Calculations on a neutral vacancy on the Au sublattice (VAu) in half-Heusler CaAuBi (μ_Au at the Au-rich limit) with r2SCAN+rVV10 yield a unrelaxed formation energy of 0.64 eV.

Calculations on a neutral vacancy on the Si sublattice (VSi) in O11 P3 Ru1 Si1 (space group R-3c, #167) (μ_Si at the Si-rich limit) with DFT (r2SCAN) yield a unrelaxed formation energy of 14.08 eV and a change of net moment of 2.1 μB.

With DFT (r2SCAN), we obtain for a neutral vacancy on the Re sublattice (VRe) in ytterbium rhenium oxide (YbRe3O12) (space group P63/m, #176) (μ_Re at the Re-rich limit) a unrelaxed formation energy of 17.59 eV and a change of net moment of 3 μB.

Calculations on a neutral vacancy on the Cu sublattice (VCu) in calcium copper cobalt oxide (CaCu3Co4O12) (space group Im-3, #204) (μ_Cu at the Cu-rich limit) with r2SCAN+U yield a unrelaxed formation energy of 5.46 eV.

Calculations on a neutral vacancy on the S sublattice (VS) in tungsten molybdenum sulfide (W3MoS8) (space group P-6m2, #187) (sulfur-rich environment, 2h position, fractional coordinates 1/3, 2/3, 0.44) with r2SCAN+rVV10 yield a unrelaxed formation energy of 3.26 eV and a change of net moment of 0.0 μB.

With DFT (r2SCAN), we obtain for a neutral vacancy on the S sublattice (VS) in zirconium monosulfide (space group P4/nmm, #129) (μ_S at the S-rich limit) a unrelaxed formation energy of 3.78 eV and a change of net moment of 0.0 μB.

With DFT (r2SCAN), we obtain for a neutral vacancy on the B sublattice (VB) in hP12-tungsten diboride (2b lattice site, (x, y, z) = (0, 0, 0.25), B-rich chemical potential limit) a unrelaxed formation energy of -0.54 eV and a change of net moment of 0.0 μB.

With r2SCAN+U, we obtain for a neutral O vacancy in Ca2MnAlO5 (space group Ima2) (site 8c at 0.01 0.75 0.24, O-rich) a unrelaxed formation energy of 4.65 eV and a change of net moment of 2 μB.

Calculations on a neutral Se vacancy in Ta2NiSe7 (space group C2/m) (site 4i at 0.07 0 0.29, Se-rich) with r2SCAN+rVV10 yield a unrelaxed formation energy of 1.74 eV and a change of net moment of 0.0 μB.

With DFT (r2SCAN), we obtain for a neutral vacancy on the Ba sublattice (VBa) in B3 Ba3 In1 O9 (space group R-3, #148) (μ_Ba at the Ba-rich limit) a unrelaxed formation energy of 10.41 eV and a change of net moment of 2 μB.

With DFT (r2SCAN), we obtain for a neutral vacancy on the Ag sublattice (VAg) in strontium silver silicide (SrAg2Si2) (space group I4/mmm, #139) (μ_Ag at the Ag-rich limit) a unrelaxed formation energy of 1.27 eV and a change of net moment of 0.0 μB.

With DFT (r2SCAN), we obtain for a neutral Pb vacancy in Pb4ZrTi3O12 (space group I4mm) (Pb-rich) a unrelaxed formation energy of 5.37 eV and a change of net moment of 0.0 μB.

With DFT (r2SCAN), we obtain for a neutral vacancy on the Pd sublattice (VPd) in L12 ScPd3 (μ_Pd at the Pd-rich limit) a unrelaxed formation energy of 1.83 eV and a change of net moment of 0.0 μB.

With DFT (r2SCAN), we obtain for a neutral vacancy on the Sn sublattice (VSn) in β-CoSn3 (32g position, fractional coordinates 0.2, 0.05, 0.04, Sn-rich chemical potential) a unrelaxed formation energy of 1.49 eV and a change of net moment of 0.0 μB.

With DFT (r2SCAN), we obtain for a neutral vacancy on the P sublattice (VP) in niobium phosphide (space group I41md, #109) (μ_P at the P-rich limit) a unrelaxed formation energy of 4.49 eV and a change of net moment of 0.0 μB.

Calculations on a neutral B vacancy in Mo2BC (space group Cmcm) (B-rich) with DFT (r2SCAN) yield a unrelaxed formation energy of 1.12 eV and a change of net moment of 0.0 μB.

With DFT (r2SCAN), we obtain for a neutral O vacancy in Sr6HfO8 (space group Fm-3m) (site 24e at 0.21 0 0, O-rich) a unrelaxed formation energy of 6.99 eV and a change of net moment of 0.0 μB.

Calculations on a neutral vacancy on the S sublattice (VS) in chalcopyrite CuBS2 (μ_S at the S-rich limit) with DFT (r2SCAN) (remark: ends as Cu on S's site beside a vacancy of Cu) yield a unrelaxed formation energy of 4.52 eV and a change of net moment of 0.0 μB.

Calculations on a neutral Mg vacancy in AgMg2InS4 (space group I-42m) (Mg-rich) with DFT (r2SCAN) yield a unrelaxed formation energy of 6.08 eV and a change of net moment of 2 μB.

Calculations on a neutral vacancy on the Se sublattice (VSe) in tungsten molybdenum selenide (WMoSe4) (space group P-6m2, #187) (Wyckoff 2i (2/3, 1/3, 0.37), μ_Se at the Se-rich limit) with r2SCAN+rVV10 yield a unrelaxed formation energy of 3.27 eV and a change of net moment of 0.0 μB.

With DFT (r2SCAN), we obtain for a neutral vacancy on the Cu sublattice (VCu) in lanthanum copper oxide (La3CuO6) (space group P2/m, #10) (μ_Cu at the Cu-rich limit) a unrelaxed formation energy of 6.10 eV and a change of net moment of 1 μB.

Calculations on a neutral vacancy on the O sublattice (VO) in barium copper oxide (Ba2Cu2O3) (space group C2/m, #12) (Wyckoff position 2a at (0, 0, 0), O-rich limit) with DFT (r2SCAN) yield a unrelaxed formation energy of 5.31 eV and a change of net moment of 0.0 μB.

Calculations on a neutral vacancy on the Ru sublattice (VRu) in lanthanum ruthenium germanide (La2Ru3Ge5) (space group Ibam, #72) (8j, frac. coords. 0.09 0.65 0, μ_Ru at the Ru-rich limit) with DFT (r2SCAN) yield a unrelaxed formation energy of 1.72 eV and a change of net moment of 0.0 μB.

Calculations on a neutral Ni vacancy in Ni2ZnGe (space group Fm-3m) (Ni-rich) with DFT (r2SCAN) yield a unrelaxed formation energy of 0.27 eV and a change of net moment of 0.0 μB.

Calculations on a neutral vacancy on the In sublattice (VIn) in copper indium oxide (Cu3InO6) (space group Cmmm, #65) (μ_In at the In-rich limit) with DFT (r2SCAN) yield a unrelaxed formation energy of 9.15 eV.

With DFT (r2SCAN), we obtain for a neutral Ir vacancy in NiAs-type IrSn (space group P63/mmc) (Ir-rich) a unrelaxed formation energy of 0.84 eV and a change of net moment of 0.0 μB.

Calculations on a neutral Sb vacancy in RuSb (space group Pnma) (Sb-rich) with DFT (r2SCAN) (remark: ends as Ru on Sb's site beside a vacancy of Ru) yield a unrelaxed formation energy of 4.33 eV.

With DFT (r2SCAN), we obtain for a neutral vacancy on the Bi sublattice (VBi) in bismuth indium sulfide (Bi3In5S12) (space group C2/m, #12) (4i site at (0.45, 0, 0.29), Bi-rich conditions) a unrelaxed formation energy of 4.67 eV and a change of net moment of 1 μB.

With DFT (r2SCAN), we obtain for a neutral vacancy on the O sublattice (v_O) in alpha-silver orthovanadate (8f position, fractional coordinates 0.12, 0.27, 0.71, oxygen-rich environment) a unrelaxed formation energy of 3.85 eV and a change of net moment of 0.0 μB.

Calculations on a neutral vacancy on the Sr sublattice (VSr) in Sr-Pd compound SrPd (space group Cmcm, #63) (μ_Sr at the Sr-rich limit) with DFT (r2SCAN) yield a unrelaxed formation energy of 3.41 eV and a change of net moment of 0.0 μB.

With DFT (r2SCAN), we obtain for a neutral vacancy on the Ca sublattice (VCa) in post-perovskite calcium iridate (μ_Ca at the Ca-rich limit) a unrelaxed formation energy of 7.18 eV and a change of net moment of 0.0 μB.

With DFT (r2SCAN), we obtain for a neutral vacancy on the Rh sublattice (VRh) in titanium rhodium nitride (Ti3RhN) (space group Cmcm, #63) (μ_Rh at the Rh-rich limit) a unrelaxed formation energy of 3.57 eV and a change of net moment of 0.0 μB.